[DFT-LDA] Al2In2PAs3 (P3m1): volume of the conventional unit cell (8 atoms) = 192.8 Å³
[r²SCAN] NiPt2Ti3Si3 (Cm): volume of the conventional unit cell (Z = 4) = 576.2 Å³
[r2SCAN+rVV10] Ga2Zn10Ni8MgGe3 (Cm): volume of the conventional unit cell (Z = 2) = 624.0 Å³
[r²SCAN] AlLaPAs (Cm): volume of the conventional unit cell = 419.3 Å³, number of atoms in the cell = 16
[PBE+D3(BJ)] Mo2S3Se (P3m1): volume of the conventional unit cell = 106.9 Å³, number of atoms in the cell = 6
[HSE] Sr3B2O6 (R-3c): volume of the conventional unit cell (hexagonal axes) = 898.9 Å³, number of atoms in the cell = 66
[r2SCAN+SOC] Na2Cs2SeTe (P4mm): volume of the conventional unit cell = 222.8 Å³, number of formula units Z = 1
[MACE-MPA-0+D3(BJ) (machine-learned potential)] GeSi3O8 (P2/m): volume of the conventional unit cell = 100.2 Å³, number of formula units Z = 1